| Compound | Symmetry | System | Method | Remark | Result |
|---|---|---|---|---|---|
| Mo4GaGeC2 | P-6m2 | - | vdW-DF3-opt1 | doubtful: it includes the strain energy of another functional's geometry | energy of formation -0.2 eV per atom |
| orthorhombic Sn3Pd (001) | Cmce | terminated by half a plane of Pd, with 3 Sn beneath | r²SCAN | - | surface energy 0.7 J/m² |
| (H3O)NO3·2H2O | P212121 | - | r²SCAN+rVV10 | - | field gradient Vzz (N) 0.30 ×10²¹ V/m²; field gradient's asymmetry (N) 0.87; quadrupole coupling size (N) 0.146 MHz; highest NQR line (N) 0.141 MHz |
| cubic In2SrO4 | Fd-3m | at 600 K | r²SCAN | - | frequency below which heat is carried in 100 nm grains (50%) 62 cm-1; frequency below which heat is carried in 100 nm grains (90%) 191 cm-1 |